[constrained RPA (on r²SCAN's bands without spin)] Na2RuSbO6 (space group R-3), bands: r2scan: Hubbard parameter U of the frontier d bands in the constrained random-phase approximation = 3.3 eV, cRPA Hund's coupling J for the frontier d bands = 0.26 eV, U/W (cRPA, frontier d bands) = 1.40, ratio of the intersite electron-transfer energy cost to the hopping-induced orbital broadening = 1.65